1. orthorhombic O7 W2 Y2 (space group No. 74): r2SCAN+U conventional cell volume 548.7 Å³, number of formula units Z 4, volume per atom 12.47 Å³
2. Mn6Fe6Co2Ni (space group Cm): r2SCAN conventional cell volume 304.7 Å³, number of atoms in the cell 30
3. orthorhombic Hf2 Si3 (space group No. 51): r2SCAN conventional cell volume 177.0 Å³, number of formula units Z 2
4. tetragonal Ta1 Ti3 (space group No. 139): EAM (force field) conventional cell volume (Z = 2) 141.6 Å³, volume per atom 17.70 Å³
5. orthorhombic Hf1 Ni3 Pt3 Ti1 (space group No. 69): PBEsol conventional cell volume 873.1 Å³, number of formula units Z 8
6. tetragonal Ge1 Si3 (space group No. 115): r2SCAN+rVV10 conventional cell volume (4 atoms) 82.55 Å³
7. L12 VPd3: PBEsol conventional cell volume (4 atoms) 56.53 Å³
8. CdGaSbTe (space group R3m): HSE06 conventional cell volume (hexagonal axes, 12 atoms) 382.9 Å³, volume per atom 31.91 Å³